| compound | symmetry | system | method | volume [Å³/atom] |
|---|---|---|---|---|
| O4 Ta1 Ti1 | Pc | - | r2SCAN+U | 11.3 |
| C2 Co1 Pu1 | Amm2 | +2.25% isotropic strain within the (001) plane | DFT-r2SCAN | 12.8 |